DFT results

| crystal | space group | functional | formation energy [eV/atom] | lab value |
|---|---|---|---|---|
| tetragonal intermetallic WRu2Ni | I4/mmm, no. 139 | PET-OMat-S (machine-learned potential) | 0.02 | - |
| TlCuZrF7 | Cmcm | r2SCAN | -2.96 | - |
| monoclinic Ti2IrGe2 (titanium iridium germanide) | C2/m, no. 12 | r2SCAN | -0.64 | - |
| monoclinic GeMgO3 | P2_1/m, no. 11 | r²SCAN+rVV10 | -2.34 | GeMgO3 (phase not stated): formation enthalpy = -1208.3 kJ/mol (298 K) |
| monoclinic ScGaO3 (scandium gallium oxide) | C2/m, no. 12 | r2SCAN | -2.97 | - |
| trigonal HfNb2RuN4 (hafnium niobium ruthenium nitride) | P3m1, no. 156 | PET-OMat-S (machine-learned potential) | -0.71 | - |
| Fe2PdS4 | Cmm2 | r²SCAN+rVV10 | -0.45 | - |
| monoclinic BrIOU | Pc, no. 7 | r²SCAN+rVV10 | -2.22 | - |
| K2Pd2Sn | P-3m1 | r²SCAN+rVV10 | -0.31 | - |
| Ba6Te5Se | C2/m | r²SCAN+rVV10 | -2.15 | - |
| orthorhombic CuSbTe2 | Cmmm, no. 65 | PET-MAD-S 1.6 (machine-learned potential) | 0.09 | - |
| orthorhombic CoPd3As2 (cobalt palladium arsenide) | Ibam, no. 72 | r2SCAN | -0.29 | - |